| Crystal | Space group | Case | Theory | Remark | Result |
|---|---|---|---|---|---|
| AuAg8Ca3 | R3m | - | r²SCAN | - | Ca 3d projected DOS at the Fermi level (states/eV per Ca atom) 0.44; Ag 4d projected DOS at the Fermi level (states/eV per Ag atom) 0.048; Au 5d projected DOS at the Fermi level (states/eV per Au atom) 0.032 |
| Ti2Bi2O7 | C2/m | vanadium at the titanium position, in the growth that favours it most | r2SCAN with HSE06 band edges | - | defect formation energy ΔHD,q (q = +1, EF = EV) -2.02 eV; defect formation energy ΔHD,q (q = 0, EF = EV) 0.54 eV; defect formation energy ΔHD,q (q = -1, EF = EV) 3.34 eV |
| HfCo4Sn | F-43m | - | r²SCAN | - | density of states at the Fermi level with spin-orbit coupling 1.04 per eV per atom |
| CoPt | I41/amd | - | r²SCAN | - | density of states at the Fermi level with spin-orbit coupling 0.69 per eV per atom; cohesive energy Ec including the spin-orbit interaction 4.97 eV/atom |
| SrSiAs2 | I-42d | - | r2SCAN+rVV10 | - | 11 component of the elastic stiffness tensor in Voigt notation 124 GPa; 12 component of the elastic stiffness tensor in Voigt notation 47.9 GPa; 13 component of the elastic stiffness tensor in Voigt notation 33.3 GPa; 33 component of the elastic stiffness tensor in Voigt notation 50.6 GPa; 44 component of the elastic stiffness tensor in Voigt notation 22.9 GPa; 66 component of the elastic stiffness tensor in Voigt notation 16.0 GPa |
| FeNb5 | P4/mmm | - | MEAM (force field) | - | lowest q = 0 optical phonon frequency ν_opt (minus sign if imaginary) 62.50 1/cm |
| AlCrTe4 | P2/m | - | r2SCAN+rVV10 | - | Al 3p projected DOS at the Fermi level (states/eV per Al atom) 0.090; Cr 3d projected DOS at the Fermi level (states/eV per Cr atom) 0.36; Te 5s projected DOS at the Fermi level (states/eV per Te atom) 0.011; Te 5p projected DOS at the Fermi level (states/eV per Te atom) 0.81 |
| HgEuBaTe3 | Cmcm | - | r2SCAN+rVV10 | - | density of states at the Fermi level 0.13 per eV per atom |
| Zn5Zr4Sc | P4/mmm | - | r²SCAN | - | per-atom electron population of the occupied Sc(3d) states 2.2; Sc 3d-band center vs. EF (occupied states) -1.45 eV; per-atom electron population of the occupied Zr(4d) states 3.5; Zr 4d-band center vs. EF (occupied states) -1.64 eV; per-atom electron population of the occupied Zn(3d) states 9.9; Zn 3d-band center vs. EF (occupied states) -7.20 eV |
| NpAcLiO5 | C2/c | - | r2SCAN shifted to the HSE06 gap | - | long-wavelength refractive index 1.98; electronic dielectric constant 3.91; refractive index at a wavelength of 589 nm 2.02; birefringence Δn at long wavelengths 0.132; Δn at 589 nm 0.135; Abbe number Vd 32 |
| VSe2 | Pnma | on the lattice of HfSe2 | r²SCAN | doubtful | lowest q = 0 optical phonon frequency ν_opt (minus sign if imaginary) -79.14 1/cm |
| ilmenite SnCdO3 | - | - | r²SCAN | - | average net Bader charge per Cd atom 1.34 e; average net Bader charge per Sn atom 2.53 e; average net Bader charge per O atom -1.29 e |
| Ta2Ti3B6 | Cmmm | - | r²SCAN | - | density of states at the Fermi level 0.28 per eV per atom |
| C20H34N6NiO4 | P-1 | - | HSE06 | - | theoretical lowest direct bandgap 2.99 eV |
| Zn2TlRbCl8 | P-1 | - | r2SCAN+rVV10 | - | energy above the convex hull 47 meV/atom; cohesive energy (E_coh) 2.81 eV/atom; theoretical density 3.61 g cm⁻³; ΔHf (incl. SOC) -1.380 eV/atom |
| MgCoSiO4 | Pnma | at 600 K | r2SCAN+U | - | 3rd-order/2nd-order force ratio in percent for thermal displacements with classical statistics 19; percent of heat-carrying phonon scattering due to four-phonon processes 10; percent of lattice heat conduction due to interband phonon tunneling 17 |
| CrS6F2 | C2/m | - | r2SCAN+rVV10 | - | average QTAIM atomic volume of Cr 11.8 Å^3; average QTAIM atomic volume of S 21.0 Å^3; average QTAIM atomic volume of F 14.5 Å^3 |
| TcRb2I2Br4 | C2/m | - | r2SCAN + SOC | - | orbital moment μL of Br for spins parallel to [−0.06 0 1] 0.003 μ_B; Br orbital moment for magnetization along the b axis 0.003 μ_B |
| Al3AuNb2 | P6_3/mmc | - | r²SCAN | - | G 106 GPa; Young's modulus E 262 GPa |
| IrAlF6 | R-3 | - | r²SCAN | - | V/N 11.3 Å3/atom |
| rhombohedral Ca3SiO5 | R3m | N on O's site, site 9b at 0.12 0.88 0.46 | HSE06 | The perfect crystal gains by a distortion that a defect or a carrier set off in another calculation, so it is probably unstable at 0 K, and these numbers are for the undistorted form | ε(1+/2+) − Ev 1.01 eV; Ec − ε(1+/2+) 3.81 eV; ε(0/1+) − Ev 1.47 eV; Ec − ε(0/1+) 3.35 eV; ε(1-/0) − Ev 1.65 eV; Ec − ε(1-/0) 3.17 eV |
| Zr5IrCu4 | P4/mmm | - | r²SCAN | - | maximum integrated spin magnetization within an atomic sphere 0.39 μ_B |
| Cu2Pt3Pd4 | C2/m | - | r²SCAN | - | Pd 4d projected DOS at the Fermi level (states/eV per Pd atom) 1.02; Pt 5d projected DOS at the Fermi level (states/eV per Pt atom) 1.28; Cu 3d projected DOS at the Fermi level (states/eV per Cu atom) 0.31 |
| Ba(ClO3)2·H2O | C2/c | electrons in the conduction band | HSE06 + SOC | - | peak thermoelectric power factor per relaxation time at room temperature 16 ×10¹⁰ W/(m K² s); peak thermoelectric power factor per relaxation time at 600 K 28 ×10¹⁰ W/(m K² s); peak thermoelectric power factor per relaxation time at 900 K 33 ×10¹⁰ W/(m K² s) |